{"formula": "TiRuB3", "sg": "R-3m, #166", "xc": "r²SCAN", "conventional cell volume (hexagonal axes, Z = 6) [Å³]": 274.2}
{"formula": "Li2CrTi3N6", "sg": "Pm, #6", "xc": "r²SCAN", "volume of the conventional unit cell (Z = 1) [Å³]": 129.8}
{"formula": "ordered Mg0.5Cd0.5Te", "sg": "Amm2, #38", "xc": "MACE-MPA-0 (machine-learned potential)", "cell volume V [Å³]": 591.0, "number of atoms in the cell": 16}
{"formula": "KYS2", "sg": "R-3m, #166", "xc": "TPSS", "volume of the conventional unit cell (hexagonal axes, 12 atoms) [Å³]": 313.9}
{"formula": "CdAl4SbAs3Se", "sg": "Pm", "xc": "GGA-PBEsol", "volume of the unit cell (20 atoms) [Å³]": 500.6, "volume per atom [Å³]": 25.03}
{"formula": "Cu3ZnN", "sg": "Pm-3m", "xc": "mBEEF", "conventional cell volume [Å³]": 60.23, "number of atoms in the cell": 5}
{"formula": "LiCuSb", "sg": "P63mc", "xc": "GGA-PBEsol", "cell volume [Å³]": 104.3, "number of formula units Z": 2}
{"formula": "Ca4AlGa3As4O4", "sg": "Cm, #8", "xc": "HSE", "unit cell volume [Å³]": 605.5, "number of formula units Z": 2}
{"formula": "K2CdThO4", "sg": "P2/m, #10", "xc": "r²SCAN", "cell volume [Å³]": 134.8, "number of formula units Z": 1}
{"formula": "SrCuZnGe2", "sg": "I-4m2", "xc": "r²SCAN", "cell volume (Z = 2) [Å³]": 191.7}
{"formula": "NaLiSiH6", "sg": "P-31c", "xc": "r²SCAN", "volume of the unit cell (Z = 2) [Å³]": 174.8}
{"formula": "rock-salt CrN", "sg": "Fm-3m", "xc": "GGA-PBE", "remark": "not the ground state; doubtful", "conventional cell volume [Å³]": 72.41, "number of atoms in the cell": 8, "volume per atom [Å³]": 9.051}
{"formula": "B2 TiRu", "xc": "GGA-PBE", "volume of the unit cell (Z = 1) [Å³]": 29.24}
{"formula": "LuY2Fe6Co3", "sg": "R-3m", "xc": "r²SCAN", "unit cell volume (hexagonal axes, 36 atoms) [Å³]": 548.6, "volume per atom [Å³]": 15.24}
{"formula": "SnGe", "sg": "F-43m", "xc": "GGA-PBE", "volume of the conventional unit cell [Å³]": 241.2, "number of formula units Z": 4}
{"formula": "CsRbGa2S4", "sg": "C2", "xc": "r2SCAN+SOC", "conventional cell volume [Å³]": 485.8, "number of formula units Z": 2, "volume per atom [Å³]": 30.36}
{"formula": "Co2Al3", "sg": "R-3m, #166", "xc": "GGA-PBEsol", "cell volume V (hexagonal axes) [Å³]": 191.3, "number of formula units Z": 3, "volume per atom [Å³]": 12.75}
{"formula": "antifluorite sodium selenide", "xc": "r²SCAN", "volume of the conventional unit cell (12 atoms) [Å³]": 310.3}
{"formula": "Fe6PtPdNi2", "sg": "P4mm", "xc": "HSE", "unit cell volume (10 atoms) [Å³]": 129.3}
{"formula": "zinc-blende niobium nitride", "xc": "GGA-PBEsol", "unit cell volume [Å³]": 105.2, "number of formula units Z": 4, "volume per atom [Å³]": 13.14}
{"formula": "Lu3Zn2P3S2", "sg": "R3m", "xc": "r2SCAN+rVV10", "unit-cell volume (hexagonal axes, 30 atoms) [Å³]": 614.7, "volume per atom [Å³]": 20.49}
{"formula": "silicon dicarbodiimide", "sg": "Pn-3m, #224", "xc": "r²SCAN", "cell volume (Z = 2) [Å³]": 292.9}
{"formula": "Ge4AlInN2", "sg": "P-6m2", "xc": "GGA-PBEsol", "unit cell volume [Å³]": 135.7, "number of formula units Z": 1}
{"formula": "ordered Mo0.25W0.75", "sg": "Immm, #71", "xc": "PET-OMat-S (machine-learned potential)", "unit-cell volume (8 atoms) [Å³]": 128.6}